compound	space group	case	theory	result
normal spinel Li2ZnCl4	-	-	r2SCAN+rVV10	enthalpy of formation -1.83 eV atom⁻¹
InSe	-	atomically thin sheet, strained -0.75% along both in-plane axes	DFT (PBEsol)	calculated band gap 1.77 eV
rhombohedral Li2Sr3Hf8N12	R-3m, No. 166	wavelength: 633, thickness: 10	DFT (r2SCAN)	polarization contrast in reflectance at 633 nm 25 points
cubic Ir3In8	Pm-3m, No. 221	-	DFT (PBE)	theoretical density 9.61 g/cm³; energy above the convex hull of competing phases 47 meV/atom; atomization energy per atom 3.79 eV atom⁻¹; DOS at E_F 0.48 per eV per atom